Calculated properties

Calculations on Nb3IrPd2 in P4/mmm with r2SCAN yield a unit cell volume of 96.18 Å³ and a number of formula units Z of 1. Calculations on rocksalt indium(III) nitride in Fm-3m with SevenNet-l3i5 (machine-learned potential) yield a unit cell volume of 104.5 Å³ and a number of atoms in the cell of 8. Calculations on ZrCoSi in P4/nmm with LDA yield a unit cell volume (6 atoms) of 86.13 Å³ and a volume per atom of 14.36 Å³. With PBEsol, we obtain for CdZnO2 in R3m a volume of the unit cell (hexagonal axes) of 334.0 Å³ and a number of formula units Z of 6. With r2SCAN+D3(BJ), we obtain for 2H-VTe2 in P63/mmc a unit cell volume of 155.5 Å³ and a number of atoms in the cell of 6. With optB86b-vdW, we obtain for InAsTe3 in R3m a volume of the conventional unit cell (hexagonal axes, 15 atoms) of 440.2 Å³. Calculations on PtRh in Pmmn with HISS yield a unit cell volume of 56.72 Å³ and a number of formula units Z of 2. With r2SCAN+D3(BJ), we obtain for Si2H2Cl4 in P2_1/c a cell volume (Z = 2) of 368.1 Å³ and a volume per atom of 23.01 Å³. Calculations on HfZr2GeO8 in P-4m2 with PBEsol yield a unit-cell volume of 129.6 Å³ and a number of atoms in the cell of 12. Calculations on rocksalt scandium mononitride in Fm-3m with r2SCAN yield a unit cell volume of 90.96 Å³ and a number of atoms in the cell of 8. Calculations on Y2TeS2 in P-3m1 with r2SCAN+rVV10 yield a unit cell volume of 131.5 Å³ and a number of formula units Z of 1. Calculations on Sn11Si in C2 with PBEsol yield a volume of the unit cell (Z = 2) of 678.1 Å³ and a volume per atom of 28.26 Å³. Calculations on lithium monouranate in Cmmm with SevenNet-l3i5 (machine-learned potential) yield a unit-cell volume (Z = 2) of 186.6 Å³ and a volume per atom of 13.33 Å³. With LDA, we obtain for Ba2Sr2Mg4Si3Ge in I4mm a cell volume (24 atoms) of 619.5 Å³ and a volume per atom of 25.81 Å³. With r2SCAN, we obtain for VPt7 in Fm-3m a unit cell volume (32 atoms) of 485.2 Å³ and a volume per atom of 15.16 Å³. Calculations on Sc5Ag4Zn in P4/mmm with PBEsol yield a conventional cell volume (Z = 1) of 190.8 Å³. With SevenNet-l3i5 (machine-learned potential), we obtain for zirconium(IV) sulfide in P4_2/nmc a unit cell volume of 128.1 Å³, a number of formula units Z of 2 and a volume per atom of 21.35 Å³. With MACE-MPA-0 (machine-learned potential), we obtain for Cs4Zn4As3P in Imm2 a unit cell volume of 753.9 Å³, a number of formula units Z of 2 and a volume per atom of 31.41 Å³. With r2SCAN+U+rVV10, we obtain for NiSb3O6 in P1 a unit cell volume (Z = 2) of 312.0 Å³. With MACE-MPA-0 (machine-learned potential), we obtain for Sr2OS in R-3m a cell volume V (hexagonal axes, 12 atoms) of 266.3 Å³. Calculations on manganese monoxide in F-43m with HSE06 yield a conventional cell volume (Z = 4) of 105.0 Å³. With PET-MAD-S 1.6 (machine-learned potential), we obtain for ZnGeSb2 in R3m a volume of the conventional unit cell (hexagonal axes, Z = 3) of 345.2 Å³. Calculations on Na3VO4 in I-42m with r2SCAN yield a unit cell volume (16 atoms) of 235.5 Å³ and a volume per atom of 14.72 Å³. Calculations on Cu2HgGeS2Te2 in Fmm2 with r2SCAN yield a cell volume (32 atoms) of 773.4 Å³.